Computed values

Zr8CN [Fm-3m, No. 225] was studied in SevenNet-l3i5 (machine-learned potential), where its volume equals 20 Å³ per atom. Na2Cu2PaSe4 [C2/m, No. 12] was studied in r2SCAN shifted to the HSE06 gap, where its theoretical optical absorption onset relative to Eg equals 0.05 eV, its direct optical absorption onset E_onset at 10 μm⁻¹ equals 3.19 eV, its direct optical absorption coefficient α at λ = 589 nm equals 1.3 per μm and its photovoltaic efficiency limit of a 0.5 μm film from direct optical transitions equals 18.6 %. TlIrF6 [R-3, No. 148] was studied in r²SCAN, where its mean Bader charge on thallium atoms equals 0.97 e, its mean Bader charge on iridium atoms equals 2.50 e and its mean Bader charge on fluorine atoms equals -0.58 e. Fm-3m Pd(110) on P63/mmc AgAlO2(10-10) was studied in r2SCAN+rVV10 (remark: this method failed a lab check: work of separation), where its work of separation equals 1.45 J/m². Within HSE, a H–vacancy defect pair (H_i–v_Al) in rhombohedral LaAlO3 [R-3c, No. 167] (remark: the host may rearrange around v_Al–H_i(0); the host may rearrange around v_Al(-1); a level of v_Al–H_i may be missing) is found to have a binding energy (positive means attraction) for v_Al⁻¹ + H_i⁺¹ → (v_Al–H_i)⁰ of 2.10 eV. La12Rh6Sn [Im-3] was studied in r²SCAN, where its interstitial electron count per f.u. equals 0.47. Within r²SCAN, Na2UO4 [Pccn, No. 56] is found to have a compression modulus of 67 GPa. Within HSE, a (10-10)-oriented surface of Zr6GeSb2 [P-62m, No. 189] (6.5 Å film) is found to have a density of states within about 0.2 eV of the Fermi energy of 0.547 states/eV per atom.